Compound & Space group & Functional & Result \\
\hline
orthorhombic Rh₂Pt₇ & Fmmm & PET-OMat-S (machine-learned potential) & volume of the conventional unit cell 549.6 Å³; number of formula units Z 4 \\
InGa4As5 & I-4m2 & GFN1-xTB (tight binding) & cell volume (20 atoms) 485.0 Å³ \\
TlSe-type InGaTe₂ & - & r2SCAN+rVV10 & unit cell volume 477.0 Å³; number of atoms in the cell 16; volume per atom 29.81 Å³ \\
tetragonal In₃AlAs₄ & I4̄2m & PBEsol & unit cell volume 426.9 Å³; number of atoms in the cell 16 \\
orthorhombic Cd₅Cu & Cmmm & r2SCAN & volume of the unit cell 235.2 Å³; number of atoms in the cell 12 \\
trigonal TaWS₂Se₂ & P3m1 & PBE+D3(BJ) & conventional cell volume 115.9 Å³; number of formula units Z 1 \\
AgAuTe4 & P2/c & r2SCAN0 & cell volume 356.2 Å³; number of formula units Z 2; volume per atom 29.68 Å³ \\
tetragonal Cr₈Ni & I4/mmm & MACE-MPA-0 (machine-learned potential) & unit cell volume 210.7 Å³; number of atoms in the cell 18; volume per atom 11.70 Å³ \\
rhombohedral KAgY₂S₄ & R3̄m & r2SCAN & unit cell volume (hexagonal axes, 24 atoms) 566.9 Å³ \\
monoclinic Hf₂IrSi₂ & C2/m & PBEsol & volume of the unit cell (20 atoms) 325.5 Å³ \\
monoclinic GaUI₆ & C2/m & r2SCAN+rVV10 & unit cell volume (Z = 2) 656.0 Å³ \\
Hf5O2 & C2/c & r2SCAN & unit cell volume (28 atoms) 457.5 Å³ \\